Na3PmTb2Te6 in C2/m, #12 | r²SCAN+rVV10 | energy of formation -1.6 eV per atom
Cs3As in P63cm | B3LYP | energy of formation -0.3 eV per atom
Cs2PbGa3F12 in R-3m, #166 | r2SCAN meta-GGA | energy of formation -2.8 eV per atom
Zr8Ta in I4/mmm, #139 | r2SCAN meta-GGA | energy of formation 0.1 eV per atom
ordered Cu2HgSiTe3.5S0.5 in P1, #1 | DFT (PBEsol) | energy of formation -0.1 eV per atom
ilmenite-type zinc metastannate | MACE-MPA-0 (machine-learned potential) | energy of formation -1.7 eV per atom
HfZrTaS6 in Cm, #8 | DFT-LDA (remark: doubtful: it includes the strain energy of another functional's geometry) | energy of formation -1.6 eV per atom
YZn3Sb3 in P63/mmc | r²SCAN+rVV10 | energy of formation -0.4 eV per atom